Simulation summary

Task: estimate the r²SCAN+rVV10 result for RhGa$_3$P$_2$ in P6$_3$/mmc, No. 194.
Answer: magnetic moment per formula unit 0.00 μB

Task: estimate the DFT (r2SCAN) result for MnPd$_8$Sn$_2$ in Immm, No. 71.
Answer: net magnetic moment 0.00 μB per formula unit

Task: estimate the DFT (PBEsol) result for CrGa$_2$Te$_4$ in P-3m1, No. 164.
Answer: total magnetic moment per formula unit 3.63 μB

Task: estimate the DFT (PBEsol) result for LaMnAu$_2$ in P4/mmm, No. 123 (remark: another spin order may be lower).
Answer: net moment per formula unit 4.13 μB

Task: estimate the AM05 result for Co$_4$GeSi in Pmn2$_1$, No. 31.
Answer: total magnetic moment per formula unit 1.06 Bohr magnetons

Q: What does PBEsol+SOC give for Co$_4$Cu in I4/m, No. 87?
A: The total magnetic moment is 6.50 μB/formula unit.

Q: What does r²SCAN+U give for RbCoO2 in P-1?
A: The magnetic moment is 1.33 μB per formula unit.

Q: What does r²SCAN+rVV10 give for SrGa$_3$ in I4$_1$/amd, No. 141?
A: The total spin moment is 0.00 μB/formula unit.

Task: estimate the DFT (PBEsol) result for MnAlF$_5$ in Immm, No. 71 (remark: other calculations of this phase find no net moment).
Answer: M$_{tot}$ 5.00 μB per formula unit

Task: estimate the PBE+U result for PbFe$_2$HfO$_6$ in R3, No. 146.
Answer: magnetic moment per formula unit 0.00 μB

Q: What does r²SCAN+rVV10 give for POCl2F in Pnma?
A: The total spin moment is 0.00 μB per formula unit.

Task: estimate the mBEEF result for Ta$_3$Fe$_8$Sn in R3m, No. 160 (remark: another spin order may be lower).
Answer: magnetic moment 12.97 μB/formula unit

Task: estimate the DFT (r2SCAN) result for ScV$_6$Sn$_4$ in R-3m, No. 166.
Answer: total magnetic moment per formula unit 0.00 Bohr magnetons

Task: estimate the HSEsol result for Zn$_2$GeS$_4$ in I-42m, No. 121.
Answer: magnetic moment 0.00 μB per formula unit

Q: What does DFT (r2SCAN) give for Li2TiO3 in Cmc21?
A: The magnetic moment is 0.00 μB per formula unit.

Task: estimate the DFT (r2SCAN) result for Sr$_2$Lu$_2$Hg$_3$O$_8$ in R-3m, No. 166.
Answer: magnetic moment 0.00 μB/formula unit

Task: estimate the hybrid DFT (HSE06) result for Sm$_2$TlTe in Fm-3m, No. 225 (remark: 4f moments left out).
Answer: net magnetic moment 0.00 μB per formula unit

Q: What does r²SCAN+U+rVV10 give for Mn(SeO$_3$)(SeO$_4$) in P-3, No. 147?
A: The total magnetic moment is 0.00 μB/formula unit.

Task: estimate the DFT (r2SCAN) result for Li$_3$ReH$_6$ in Fm-3m, No. 225 (remark: another spin order may be lower).
Answer: magnetic moment 2.0 μB/formula unit

Q: What does hybrid DFT (HSE06) give for Mn$_6$Ga$_2$Al in C2/m, No. 12 (remark: another spin order may be lower)?
A: The magnetic moment is 22.68 μB/formula unit.

Q: What does DFT (LDA) give for chromium(II) bromide in C2/m, No. 12 (remark: not the ground state)?
A: The total spin moment is 4.00 μB/formula unit.

Q: What does r²SCAN+rVV10 give for Dy3SnSe2 in P-3m1 (remark: 4f moments left out)?
A: The net magnetic moment is 0.00 μB/formula unit.

Q: What does DFT (r2SCAN) give for Cu4Si in I4/m?
A: The total spin moment per formula unit is 0.00 μB.

Task: estimate the r²SCAN+rVV10 result for Ra(NO3)2 in P21/m.
Answer: net magnetic moment 0.00 μB per formula unit